Computed values

TaV2Mo (P4/mmm) was studied in r2SCAN, where its states at the Fermi level per eV per atom of its element (Ta 5d) equals 0.86, its states at the Fermi level per eV per atom of its element (V 3d) equals 1.22 and its states at the Fermi level per eV per atom of its element (Mo 4d) equals 0.71.
Within r2SCAN, Cs2PtHg (P-3m1) is found to have a states at the Fermi level per eV per atom of its element (Pt 5d) of 0.077 and a states at the Fermi level per eV per atom of its element (Hg 5d) of 0.009.
Within r2SCAN, Ir1 Mg2 (I4/mcm, no. 140) is found to have a states at the Fermi level per eV per atom of its element (Ir 5d) of 0.60.
Within r2SCAN, Ga5 Ru1 Sc1 (P4/mmm, no. 123) is found to have a states at the Fermi level per eV per atom of its element (Sc 3d) of 0.45, a states at the Fermi level per eV per atom of its element (Ru 4d) of 0.64, a states at the Fermi level per eV per atom of its element (Ga 4s) of 0.033 and a states at the Fermi level per eV per atom of its element (Ga 4p) of 0.21.
Fe1 Ir1 Rh6 (Fm-3m, no. 225) was studied in r2SCAN, where its states at the Fermi level per eV per atom of its element (Fe 3d) equals 0.45, its states at the Fermi level per eV per atom of its element (Rh 4d) equals 0.83 and its states at the Fermi level per eV per atom of its element (Ir 5d) equals 0.92.
B4 Gd2 Rh5 (Fmmm, no. 69) was studied in r2SCAN, where its states at the Fermi level per eV per atom of its element (Gd 5d) equals 0.54, its states at the Fermi level per eV per atom of its element (Gd 4f) equals 0.029, its states at the Fermi level per eV per atom of its element (Rh 4d) equals 0.22 and its states at the Fermi level per eV per atom of its element (B 2p) equals 0.14.
Within r2SCAN, Pd3 Rh1 Te6 (R3, no. 146) is found to have a states at the Fermi level per eV per atom of its element (Pd 4d) of 0.38, a states at the Fermi level per eV per atom of its element (Rh 4d) of 0.49, a states at the Fermi level per eV per atom of its element (Te 5s) of 0.046 and a states at the Fermi level per eV per atom of its element (Te 5p) of 0.57.
RhPdZn2 (Fm-3m) was studied in r2SCAN, where its states at the Fermi level per eV per atom of its element (Rh 4d) equals 0.47, its states at the Fermi level per eV per atom of its element (Pd 4d) equals 0.16 and its states at the Fermi level per eV per atom of its element (Zn 3d) equals 0.009.
C1 N1 Sb1 Sc3 (P-3m1, no. 164) was studied in r2SCAN, where its states at the Fermi level per eV per atom of its element (Sc 3d) equals 0.26, its states at the Fermi level per eV per atom of its element (C 2p) equals 0.19, its states at the Fermi level per eV per atom of its element (Sb 5s) equals 0.018, its states at the Fermi level per eV per atom of its element (Sb 5p) equals 0.35 and its states at the Fermi level per eV per atom of its element (N 2p) equals 0.036.
Ni3RuGe2 (Pmc21) was studied in r2SCAN, where its states at the Fermi level per eV per atom of its element (Ni 3d) equals 0.40, its states at the Fermi level per eV per atom of its element (Ru 4d) equals 0.70, its states at the Fermi level per eV per atom of its element (Ge 4s) equals 0.024 and its states at the Fermi level per eV per atom of its element (Ge 4p) equals 0.14.
Ba1 Ga4 Sn12 (Im-3, no. 204) was studied in r2SCAN, where its states at the Fermi level per eV per atom of its element (Ba 5d) equals 0.22, its states at the Fermi level per eV per atom of its element (Ga 4s) equals 0.058, its states at the Fermi level per eV per atom of its element (Ga 4p) equals 0.19, its states at the Fermi level per eV per atom of its element (Sn 5s) equals 0.082 and its states at the Fermi level per eV per atom of its element (Sn 5p) equals 0.46.
Within r2SCAN, YPtAl4Ge2 (R-3m) is found to have a states at the Fermi level per eV per atom of its element (Y 4d) of 0.28, a states at the Fermi level per eV per atom of its element (Pt 5d) of 0.081, a states at the Fermi level per eV per atom of its element (Al 3p) of 0.14, a states at the Fermi level per eV per atom of its element (Ge 4s) of 0.008 and a states at the Fermi level per eV per atom of its element (Ge 4p) of 0.14.
Within r2SCAN, ScFeSi (I4/mmm) is found to have a states at the Fermi level per eV per atom of its element (Sc 3d) of 0.80, a states at the Fermi level per eV per atom of its element (Fe 3d) of 0.70 and a states at the Fermi level per eV per atom of its element (Si 3p) of 0.18.
Ga1 La2 Pt4 Si3 (P-4m2, no. 115) was studied in r2SCAN, where its states at the Fermi level per eV per atom of its element (La 5d) equals 0.68, its states at the Fermi level per eV per atom of its element (La 4f) equals 0.074, its states at the Fermi level per eV per atom of its element (Pt 5d) equals 0.30, its states at the Fermi level per eV per atom of its element (Ga 4s) equals 0.032, its states at the Fermi level per eV per atom of its element (Ga 4p) equals 0.45 and its states at the Fermi level per eV per atom of its element (Si 3p) equals 0.38.
S1 Sb3 Zr5 (P6₃/mcm, no. 193) was studied in r2SCAN, where its states at the Fermi level per eV per atom of its element (Zr 4d) equals 0.76, its states at the Fermi level per eV per atom of its element (Sb 5s) equals 0.014, its states at the Fermi level per eV per atom of its element (Sb 5p) equals 0.097 and its states at the Fermi level per eV per atom of its element (S 3p) equals 0.081.
Within r2SCAN, Co2 Eu1 Ga3 (Cmcm, no. 63) is found to have a states at the Fermi level per eV per atom of its element (Eu 5d) of 0.45, a states at the Fermi level per eV per atom of its element (Eu 4f) of 0.69, a states at the Fermi level per eV per atom of its element (Co 3d) of 0.82, a states at the Fermi level per eV per atom of its element (Ga 4s) of 0.024 and a states at the Fermi level per eV per atom of its element (Ga 4p) of 0.27.
Ga3 Ni1 Y1 (Pnma, no. 62) was studied in r2SCAN, where its states at the Fermi level per eV per atom of its element (Y 4d) equals 0.54, its states at the Fermi level per eV per atom of its element (Ni 3d) equals 0.35, its states at the Fermi level per eV per atom of its element (Ga 4s) equals 0.030 and its states at the Fermi level per eV per atom of its element (Ga 4p) equals 0.21.
Within r2SCAN, Ga1 Ni4 Zr1 (F-43m, no. 216) is found to have a states at the Fermi level per eV per atom of its element (Zr 4d) of 0.45, a states at the Fermi level per eV per atom of its element (Ni 3d) of 0.79, a states at the Fermi level per eV per atom of its element (Ga 4s) of 0.040 and a states at the Fermi level per eV per atom of its element (Ga 4p) of 0.56.
Within r2SCAN, In4 La3 Mg4 (Immm, no. 71) is found to have a states at the Fermi level per eV per atom of its element (La 5d) of 0.56, a states at the Fermi level per eV per atom of its element (La 4f) of 0.059, a states at the Fermi level per eV per atom of its element (In 5s) of 0.015 and a states at the Fermi level per eV per atom of its element (In 5p) of 0.34.
Al8 Ca1 Mn4 (I4/mmm, no. 139) was studied in r2SCAN, where its states at the Fermi level per eV per atom of its element (Ca 3d) equals 0.29, its states at the Fermi level per eV per atom of its element (Mn 3d) equals 0.75 and its states at the Fermi level per eV per atom of its element (Al 3p) equals 0.21.
Within r2SCAN, Y6P3TeS2 (C2/m) is found to have a states at the Fermi level per eV per atom of its element (Y 4d) of 0.55, a states at the Fermi level per eV per atom of its element (P 3p) of 0.067, a states at the Fermi level per eV per atom of its element (Te 5s) of 0.003, a states at the Fermi level per eV per atom of its element (Te 5p) of 0.090 and a states at the Fermi level per eV per atom of its element (S 3p) of 0.071.
Mg3 Mn1 Pd4 (P4/mmm, no. 123) was studied in r2SCAN, where its states at the Fermi level per eV per atom of its element (Mn 3d) equals 0.20 and its states at the Fermi level per eV per atom of its element (Pd 4d) equals 0.11.
Within r2SCAN+rVV10, Sr2YScSe4 (P2/m) is found to have a states at the Fermi level per eV per atom of its element (Sr 4d) of 0.34, a states at the Fermi level per eV per atom of its element (Y 4d) of 0.85, a states at the Fermi level per eV per atom of its element (Sc 3d) of 1.55 and a states at the Fermi level per eV per atom of its element (Se 4p) of 0.058.
Within r2SCAN, Ga4 Hf2 Nb3 (P2₁/c, no. 14) is found to have a states at the Fermi level per eV per atom of its element (Hf 5d) of 0.72, a states at the Fermi level per eV per atom of its element (Nb 4d) of 0.88, a states at the Fermi level per eV per atom of its element (Ga 4s) of 0.010 and a states at the Fermi level per eV per atom of its element (Ga 4p) of 0.14.